First-principles data

| Formula | Functional | Remark | Magnetic moment per formula unit [μB] |
|---|---|---|---|
| CsCl-type plutonium monoselenide | mBEEF | another spin order may be lower | 6.00 |